LDA run on AlB2-type TiB₂, -2.25% uniaxial deformation along [11-20] finished: density of states within about 0.2 eV of the Fermi energy = 0.126 states/eV per atom, strain energy per atom = 9.108 meV atom⁻¹, σ_uniaxial (tensile > 0) = -16.06 GPa
r²SCAN run on tetragonal Al2 Co1 Cu1 (P4/mmm), at the lattice parameters of RuCuAl₂ finished: density of states within about 0.2 eV of the Fermi energy = 0.261 states/eV per atom, Fermi-surface average of vF = 8.038 10⁵ m/s, spin polarization ratio near the Fermi energy = -6.85 %, maximum atom-resolved spin moment = 1.025 μB